Simulation summary

Compound & Space group & Theory & Density of states N(E) averaged over approximately EF ± 0.2 eV [states/eV per atom] \\
\hline
tetragonal In₄SbTe₃ & I4/mmm & SOGGA & 0.356 \\